First-principles data

Al3Pd5 in #193, neutral interstitial aluminum (Al_{i}), 32-atom cell by vdW-DF3-opt1 (remark: doubtful: the average over energy may be far from the value at the Fermi level itself, and can even change the other way) => density of states within about 0.4 eV of the Fermi energy 0.293 states/eV per atom